formula  space group  case  functional  remark  result
fluorite-type cobalt disilicide  Fm-3m, No. 225  -  PET-OMat-S (machine-learned potential)  -  min. optical phonon freq. at Γ (imag. as negative) 319.7 cm⁻¹
Zn3V2Si4O14  C2/c  -  r2SCAN+U  -  electron occupation of the 3d subshell per zinc atom 9.9; normalized first moment of the occupied Zn 3d projected density of states about the VBM -6.51 eV; electron occupation of the 3d subshell per vanadium atom 3.1; normalized first moment of the occupied V 3d projected density of states about the VBM -2.37 eV; electron occupation of the 3p subshell per silicon atom 0.9; normalized first moment of the occupied Si 3p projected density of states about the VBM -6.83 eV
SnMnF6  P-1, No. 2  -  MACE-MPA-0 (machine-learned potential)  -  B_0 27 GPa
CsAt2  I4/mmm, No. 139  -  r2SCAN+rVV10  -  electron DOS mass m_de 0.74 m_0; effective conduction band density of states (300 K) 1.6e+19 cm⁻³; E_CB2 − E_CB1 1.81 eV; effective mass (holes) 0.84 m_0; effective hole mass for density of states calculations 4.1 m_0; N_v at 300 K 2.1e+20 cm⁻³
face-centered cubic Au (111)/orthorhombic SnWO4 (100) stack, fit 2  -  -  r2SCAN+rVV10 with HSE06 band edges  this method failed a lab check: a barrier's change between two metals on one substrate  n-type Schottky barrier 0.356 eV; p-type Schottky barrier 1.42 eV
In3SBr7  P3m1, No. 156  -  r2SCAN+rVV10  -  electron DOS mass m_de 0.31 m_0; effective conduction band density of states (300 K) 4.4e+18 cm⁻³; E_CB2 − E_CB1 0.29 eV; effective mass (holes) 4.6 m_0; effective hole mass for density of states calculations 13 m_0; N_v at 300 K 1.2e+21 cm⁻³
L12 trinickel silicide  -  (110) plane strained biaxially by +1%  PBEsol  -  N(E) within ~0.2 eV of E_F 0.563 states/eV per atom; mean magnitude of the group velocity on the Fermi surface 1.487 10⁵ m/s; E(ε) − E(0) 2.926 meV/atom; ⟨σ_∥⟩ (tension positive) 4.456 GPa
Pt5Ba2Ge4  Cmce, No. 64  -  r²SCAN  -  barium 5d density of states at the Fermi energy per eV per barium atom 0.40; platinum 5d density of states at the Fermi energy per eV per platinum atom 0.27; germanium 4s density of states at the Fermi energy per eV per germanium atom 0.050; germanium 4p density of states at the Fermi energy per eV per germanium atom 0.32
AgCuAl2Te4  I-4  -  HSE06+D3  -  calculated band-gap energy 2.33 eV
SnInAg5  C2/c, No. 15  (131) slab  r²SCAN  -  WF 4.40 eV
high-temperature barium metagermanate  -  -  r²SCAN  -  CB to CB+1 separation ΔE at the CBM k-point 1.23 eV; smallest energy separation to the next band among states near the valence band maximum 0.00 eV; effective hole mass m_h* along the direction of smallest mass 4.80 m_0; largest principal effective mass of holes 10.2 m_0; energy separation between the VBM and the opposite-spin valence band edge 0.00 eV; energy separation between the highest and second-highest valence bands at the VBM k-point 0.00 eV
Zn3Pt2Sc4  P-3m1, No. 164  -  r²SCAN  -  Drude plasma frequency 2.72 eV; √⟨v_F²⟩ 2.88 ×10⁵ m/s; ρ·λ 20.4 ×10⁻¹⁶ Ω m²; minimum plasma energy ħω_p 2.36 eV; maximum plasma frequency 2.89 eV; ρ_0λ along the best axis 19.1 ×10⁻¹⁶ Ω m²
SnSr2F8  C2/m, No. 12  -  r²SCAN  -  E_f -3.58 eV/atom
CoHoCsSe3  Cmcm, No. 63  -  r2SCAN+rVV10 shifted to the HSE06 gap  4f levels left out  calculated energy difference ΔE (absorption onset minus band gap) 0.13 eV; direct absorption edge (α = 10 μm⁻¹) 2.56 eV; absorption coefficient at 589 nm from direct transitions 0.00 per μm; theoretical maximum power conversion efficiency of a 0.5 μm thick solar cell from direct absorption 15.2 %
CoTiP2O8  P-1, No. 2  -  r2SCAN+U  -  phonon cut-off frequency ν_max 1296 cm⁻¹; highest zone-center longitudinal optical phonon frequency 1294 cm⁻¹; average phonon frequency 495 cm⁻¹; Debye temperature from the first moment of the phonon density of states 950 K; max. phononic bandgap width 190 cm⁻¹; ZPE 92.1 meV/atom
Ca5B3N6  Im-3m, No. 229  -  r²SCAN  -  rigidity modulus 44.8 GPa; elastic modulus 116 GPa; Poisson ratio 0.30; ρ_calc 2.66 g/cm3; modulus of hydrostatic compression 95.6 GPa; universal anisotropy index A^U 0.96